formula  symmetry  case  functional  κ_ph [W/(m K)]  lattice thermal conductivity κ_l in the absence of isotopic disorder [W/(m K)]  polycrystalline lattice thermal conductivity (100 nm grain size) [W/(m K)]  lattice contribution to the thermal diffusivity [mm²/s]  heat capacity at constant volume (C_v) [MJ/(m³ K)]  anharmonic phonon linewidth as a percentage of phonon frequency (weighted by heat capacity)
Ca2GaRhO5  Cmc2_1, No. 36  at 600 K  r2SCAN meta-GGA  3.5  3.5  3.1  1.1  3.30  4.5